Simulation summary

OFR2 predicts that Hf₂AlC MAX phase has a cell volume V of 130.6 Å³, a number of atoms in the cell of 8 and a volume per atom of 16.33 Å³.

r2SCAN+rVV10 gives Rb₂CePmSe₄ (P2/m, No. 10) a volume of the unit cell of 258.6 Å³ and a number of atoms in the cell of 8.

DFT (PBEsol) gives Na₁₂Zn₂SeS₇ (P3m1, No. 156) a volume of the conventional unit cell of 473.0 Å³ and a number of formula units Z of 1.

hybrid DFT (HSE06) predicts that Nb3Ni (Pm-3n) has a conventional cell volume of 129.1 Å³, a number of formula units Z of 2 and a volume per atom of 16.13 Å³.

PET-OMAD-S (machine-learned potential) predicts that MgPb₃SnTe₅ (R3m, No. 160) has a unit cell volume (hexagonal axes) of 942.1 Å³ and a number of atoms in the cell of 30.

DFT (r2SCAN) predicts that NbCoCu (Imma, No. 74) has a unit-cell volume of 160.0 Å³, a number of atoms in the cell of 12 and a volume per atom of 13.33 Å³.

PBE+D3(BJ) predicts that ZrPtS₄ (P2/m, No. 10) has a unit cell volume (Z = 1) of 118.1 Å³.

DFT (r2SCAN) predicts that La₂RhGa₂ (C2/m, No. 12) has a cell volume (20 atoms) of 469.2 Å³ and a volume per atom of 23.46 Å³.

DFT (PBEsol) gives GdWO4 (Cmmm) a unit cell volume of 158.9 Å³ and a number of atoms in the cell of 12.

rev-vdW-DF2 gives TlO(NO₃) (Aem2, No. 39) a conventional cell volume (24 atoms) of 347.8 Å³.

r2SCAN+D3(BJ)-ATM predicts that TiZr₆Bi (R3̄, No. 148) has a cell volume V (hexagonal axes, Z = 3) of 535.5 Å³.

DFT (PBEsol) predicts that Ca₂TiRuO₆ (I4/m, No. 87) has a unit cell volume of 222.7 Å³ and a number of atoms in the cell of 20.

LAK gives Hf₂Pd₃Ag (P4mm, No. 99) a volume of the unit cell of 108.9 Å³ and a number of atoms in the cell of 6.

DFT (r2SCAN) predicts that UNi₂Ge₂ (I4/mmm, No. 139) has a unit cell volume of 161.4 Å³, a number of formula units Z of 2 and a volume per atom of 16.14 Å³.

MACE-MPA-0 (machine-learned potential) gives SnCd₂Se₂Te (P3̄m1, No. 164) a cell volume V of 160.3 Å³ and a number of atoms in the cell of 6.

MACE-MPA-0 (machine-learned potential) gives TlO3Br (R3m) (remark: doubtful: it relaxed to a cell whose proportions differ from the given one's by over 8%) a unit-cell volume (hexagonal axes) of 304.2 Å³ and a number of formula units Z of 3.

r2SCAN+D3(BJ) gives TaW₄S₈Se₂ (Cm, No. 8) a volume of the unit cell of 560.9 Å³ and a number of atoms in the cell of 30.

hybrid DFT (HSE06) gives ordered Cd₀.₅Zn₀.₅Te (Fdd2, No. 43) a conventional cell volume (32 atoms) of 1023 Å³.

DFT (r2SCAN) predicts that Ni₂GaAl (P4/mmm, No. 123) has a volume of the unit cell of 47.29 Å³, a number of formula units Z of 1 and a volume per atom of 11.82 Å³.

DFT (r2SCAN) predicts that Ti3Co2Sn3 (P-62m) has a cell volume V (Z = 1) of 135.4 Å³ and a volume per atom of 16.93 Å³.

DFT (r2SCAN) gives GaLu₃O₆ (R3, No. 146) a conventional cell volume (hexagonal axes, Z = 3) of 377.8 Å³ and a volume per atom of 12.59 Å³.

SevenNet-0 (machine-learned potential) predicts that sphalerite-type CdTe has a unit-cell volume (8 atoms) of 291.4 Å³.

DFT (r2SCAN) gives CaMgAu₄In₂ (R3̄m, No. 166) a unit cell volume (hexagonal axes) of 486.9 Å³, a number of formula units Z of 3 and a volume per atom of 20.29 Å³.

PBEsol+D3(BJ) gives rocksalt InSe a unit-cell volume (Z = 4) of 188.8 Å³ and a volume per atom of 23.60 Å³.

DFT (r2SCAN) gives Sc₂GaZr₃N₆ (C2/m, No. 12) a volume of the unit cell (Z = 2) of 276.4 Å³ and a volume per atom of 11.52 Å³.

DFT (PBEsol) gives Li3Ge (Fm-3m) (remark: doubtful) a volume of the conventional unit cell of 233.5 Å³ and a number of atoms in the cell of 16.

DFT (r2SCAN) predicts that ordered LuI₀.₅Br₂.₅ (P4₃22, No. 95) has a cell volume of 1544 Å³, a number of atoms in the cell of 32 and a volume per atom of 48.26 Å³.

DFT (r2SCAN) predicts that PdCu₂Ga₈ (C2/m, No. 12) has a unit cell volume of 356.2 Å³ and a number of atoms in the cell of 22.

DFT (PBEsol) predicts that Ba2Pt2Al3 (C2/m) has a volume of the unit cell (Z = 2) of 326.5 Å³.

DFT (r2SCAN) predicts that CaMn₂AsN (Cmcm, No. 63) has a cell volume of 318.4 Å³ and a number of atoms in the cell of 20.

DFT (r2SCAN) predicts that HfNi₄Pt (F4̄3m, No. 216) has a unit cell volume of 301.7 Å³ and a number of formula units Z of 4.

PET-OMat-S (machine-learned potential) predicts that Pb₂FeTaO₆ (Pmm2, No. 25) (remark: not the ground state) has a unit cell volume of 134.1 Å³ and a number of formula units Z of 1.